Simulation summary

Q: What does HSE06+D3 give for Cs3SbSe4 (Pnma, no. 62)?
A: The cell volume V (32 atoms) is 1212 Å³.

Task: estimate the r2SCAN result for Lu4O4HF3 (Pm, no. 6).
Answer: unit-cell volume (Z = 1) 147.1 Å³

Task: estimate the r²SCAN+rVV10 result for CdSnSSe (Pmm2).
Answer: unit cell volume (Z = 2) 192.1 Å³ and volume per atom 24.02 Å³

Q: What does r2SCAN give for Ca3Ag4Si3 (Cmc21, no. 36)?
A: The volume of the conventional unit cell is 868.0 Å³ and the number of formula units Z is 4.

Task: estimate the PET-MAD-S 1.6 (machine-learned potential) result for Pb4Bi2IBr (P2/m, no. 10).
Answer: cell volume V 296.7 Å³ and number of formula units Z 1

Q: What does r2SCAN give for Sn2AlBiO6 (Fm-3m, no. 225)?
A: The volume of the conventional unit cell (40 atoms) is 503.9 Å³.

Task: estimate the r²SCAN+rVV10 result for Li5Ca2Zn12 (R-3m, no. 166).
Answer: cell volume (hexagonal axes) 903.4 Å³ and number of atoms in the cell 57

Task: estimate the PBEsol result for Ca2MgTl4Al2 (P1, no. 1).
Answer: unit cell volume 222.4 Å³ and number of atoms in the cell 9

Task: estimate the PBE result for L12 Pd3Sn (Pm-3m, no. 221).
Answer: conventional cell volume 65.84 Å³, number of atoms in the cell 4 and volume per atom 16.46 Å³

Task: estimate the r²SCAN+rVV10 result for LaZrSe3 (C2/m, no. 12).
Answer: unit-cell volume 515.6 Å³ and number of atoms in the cell 20

Q: What does r²SCAN+rVV10 give for Sn2SeBr2 (R-3m)?
A: The volume of the conventional unit cell (hexagonal axes) is 463.8 Å³ and the number of formula units Z is 3.

Task: estimate the r2SCAN result for ZnHg3Te4 (Amm2, no. 38).
Answer: volume of the unit cell 538.9 Å³, number of formula units Z 2 and volume per atom 33.68 Å³

Q: What does PBE give for Er2Ni2Sn (P4/mbm, no. 127)?
A: The unit cell volume is 193.3 Å³, the number of atoms in the cell is 10 and the volume per atom is 19.33 Å³.

Q: What does r2SCAN give for SrCaPb (P4/nmm)?
A: The unit cell volume is 239.3 Å³ and the number of formula units Z is 2.

Task: estimate the r²SCAN+U+rVV10 result for BiCuNi2O6 (Pnma).
Answer: unit cell volume 436.8 Å³ and number of formula units Z 4

Task: estimate the BEEF-vdW result for LaZr2CoIr (Cmcm).
Answer: unit cell volume 437.7 Å³ and number of formula units Z 4

Q: What does r2SCAN give for GeP2 (Pa-3)?
A: The cell volume is 211.9 Å³ and the number of formula units Z is 4.

Task: estimate the r2SCAN result for Ba3Sc2F12 (P4/mbm, no. 127).
Answer: unit cell volume (34 atoms) 502.2 Å³

Q: What does PBEsol give for GaIn3Sb3As (Aem2, no. 39)?
A: The conventional cell volume (32 atoms) is 1005 Å³ and the volume per atom is 31.39 Å³.

Task: estimate the r2SCAN result for half-Heusler LuNiSb.
Answer: cell volume V 242.2 Å³ and number of atoms in the cell 12

Q: What does r2SCAN give for Y3C2 (P-3m1, no. 164)?
A: The volume of the conventional unit cell is 106.4 Å³ and the number of atoms in the cell is 5.

Task: estimate the r2SCAN result for Mg4Ni3Cu (C2/m, no. 12).
Answer: cell volume V (16 atoms) 224.9 Å³ and volume per atom 14.06 Å³

Q: What does PET-OMAD-S (machine-learned potential) give for AgCu3 (Pmmn)?
A: The cell volume V (8 atoms) is 101.6 Å³.

Task: estimate the SevenNet-0 (machine-learned potential) result for InGa4Al2N7 (R3m, no. 160).
Answer: unit cell volume (hexagonal axes) 504.2 Å³, number of formula units Z 3 and volume per atom 12.01 Å³

Task: estimate the r²SCAN+U result for NiSeO2 (P1, no. 1).
Answer: cell volume 115.4 Å³ and number of atoms in the cell 8

Task: estimate the PW91 result for W2GeSi3 (Amm2, no. 38).
Answer: unit cell volume 169.8 Å³ and number of formula units Z 2

Q: What does rev-vdW-DF2 give for Tl2CeP2S7 (P21/c, no. 14)?
A: The conventional cell volume (48 atoms) is 1208 Å³ and the volume per atom is 25.16 Å³.

Q: What does MACE-MPA-0 (machine-learned potential) give for BiSbCr2O6 (R3, no. 146)?
A: The unit-cell volume (hexagonal axes) is 392.9 Å³, the number of atoms in the cell is 30 and the volume per atom is 13.10 Å³.

Q: What does PET-OMat-S (machine-learned potential) give for Ca2Cu8Sb3As (Amm2, no. 38)?
A: The conventional cell volume is 498.7 Å³, the number of formula units Z is 2 and the volume per atom is 17.81 Å³.

Task: estimate the PET-OMat-S (machine-learned potential) result for Sc3CoGa3Ge2 (P-62m, no. 189).
Answer: volume of the unit cell 153.9 Å³, number of atoms in the cell 9 and volume per atom 17.10 Å³

Q: What does PBE give for Al6C3P2 (R-3m)?
A: The unit-cell volume (hexagonal axes) is 481.6 Å³ and the number of formula units Z is 3.

Q: What does HSE06 give for monoclinic Cu2GeS3?
A: The volume of the unit cell (Z = 4) is 447.9 Å³.